Calculated properties

With r2SCAN meta-GGA, we obtain for Ta2O5 (space group Pmmn, No. 59) (temperature: 300) a wave-like tunneling fraction of the lattice thermal conductivity at 300 K from the Boltzmann transport equation with r2SCAN of 5 % and a four-phonon scattering fraction for heat-carrying modes at 300 K from the Boltzmann transport equation with r2SCAN of 11 %.

Calculations on α-GaLiO2 with PET-OMAD-S (machine-learned potential) (remark: without LO-TO splitting) yield an ω_max(Γ) of 567 cm-1.

With r²SCAN+rVV10, we obtain for MoKN6 (space group R-3m, No. 166) (remark: the magnetic order is undecided) a total magnetic moment per atom of 0.07 μB per atom.

Calculations on ZnTe (space group F-43m, No. 216) with LAK yield a hole eff. mass (directional harmonic avg.) of 0.235 m₀. When it is measured, the hole mass is 0.65 m_e (zincblende, 300 K).